Calculated properties

| Formula | Space group | Case | Method | Frequency below which heat is carried in 100 nm grains (50%) [cm-1] | Frequency below which heat is carried in 100 nm grains (90%) [cm-1] |
|---|---|---|---|---|---|
| Ba5Te4Se | Immm | at 300 K | r2SCAN+rVV10 | 52 | 88 |